Computed values

KLaSn2O6 (Imm2) by BEEF-vdW => direction-averaged hole mass mh (harmonic mean) 1.886 m_0
CoNaCs2C6N6 (Fm-3m), (001) biaxial strain, ε∥ = +3.6%, ε⊥ = 0 by DFT-r2SCAN (remark: doubtful) => direction-averaged hole mass mh (harmonic mean) 5.182 m_0